DFT results

According to r²SCAN, cubic potassium iodoplatinate has a volume of the unit cell of 1433 Å³, a number of formula units Z of 4 and a volume per atom of 39.81 Å³. According to r²SCAN, TiMnCo2H (space group Immm) has a conventional cell volume (Z = 2) of 106.5 Å³. At the r²SCAN level, Cu2CdSiSe2S2 (space group C2) shows a unit-cell volume (16 atoms) of 329.9 Å³ and a volume per atom of 20.62 Å³. According to r²SCAN, Zn3Ge3N4 (space group P21) has a unit cell volume of 1019 Å³, a number of formula units Z of 8 and a volume per atom of 12.74 Å³. According to PBEsol, AgCl (silver(I) chloride) (space group P42/mnm) has a conventional cell volume (8 atoms) of 213.1 Å³ and a volume per atom of 26.64 Å³. At the PBEsol level, Ag3Pd3Sn2 (space group Pmm2) shows a unit-cell volume of 133.9 Å³, a number of formula units Z of 1 and a volume per atom of 16.73 Å³. According to HSE06+D3, SiSSe (space group Ima2) has a unit cell volume (Z = 4) of 340.0 Å³. According to PBE, Ca3LaBi3 (space group R3c) has a volume of the conventional unit cell (hexagonal axes) of 1404 Å³ and a number of formula units Z of 6. According to r²SCAN, Mg6ZnIn2 (space group P-62m) has a unit-cell volume of 193.0 Å³ and a number of atoms in the cell of 9. At the r²SCAN level, Cu6MnWSe8 (space group P-4m2) shows a unit cell volume (16 atoms) of 349.0 Å³. At the HSE06 level, ordered Mg0.5Zn0.5S (space group I-42d) shows a cell volume (16 atoms) of 341.0 Å³. At the r²SCAN+rVV10 level, Pb3Zn2S2Se3 (space group R3m) shows a cell volume (hexagonal axes) of 715.7 Å³ and a number of atoms in the cell of 30. At the SevenNet-0 (machine-learned potential) level, Ni2AuAl (space group P4/mmm) shows a cell volume V of 52.60 Å³, a number of formula units Z of 1 and a volume per atom of 13.15 Å³. At the PBEsol level, HfSi2N4 (space group I-42d) shows a unit cell volume (Z = 4) of 288.2 Å³ and a volume per atom of 10.29 Å³. According to r²SCAN, SrRu2SiBi2 (space group P21/m) has a conventional cell volume of 1709 Å³, a number of formula units Z of 12 and a volume per atom of 23.73 Å³. According to rSCAN, PbSiO4 (space group I-4) has a volume of the conventional unit cell (Z = 2) of 213.8 Å³.